Calculated properties

r2SCAN+rVV10 run on YMnTe3 in C2/m (remark: the magnetic order is undecided) finished: magnetic moment = 0.00 μB/formula unit
r²SCAN run on rhombohedral SrCo2Mn2O8 in R-3, No. 148 finished: magnetic moment = 0.00 μB/formula unit